Simulation summary

When monoclinic Mn5SnO12 (space group C2/m) is calculated with r2SCAN+U+rVV10 shifted to the HSE06 gap, the index of refraction at 589 nm for light polarized perpendicular to the ab-plane is 2.19, the n (E ∥ a, λ = 589 nm) is 2.75 and the nb(589 nm) is 2.75.

We ran r2SCAN shifted to the HSE06 gap on orthorhombic CsNa2NpO5 (space group Immm) and found that its n (E ∥ a, λ = 589 nm) is 1.94, its nb(589 nm) is 1.97 and its refractive index along the c axis at 589 nm is 1.97.

We ran r2SCAN shifted to the HSE06 gap on NaZnRhF6 (space group P-31c) and found that its ordinary refractive index at 589 nm is 1.58 and its refractive index along the c axis at 589 nm is 1.53.

When monoclinic NaIn2WF8 (space group C2/m) is calculated with r2SCAN+U shifted to the HSE06 gap, the refractive index at 589 nm at 3° to the c axis is 0.00, the refractive index at 589 nm for light polarized almost perpendicular to the bc plane is 1.43 and the nb(589 nm) is 1.67.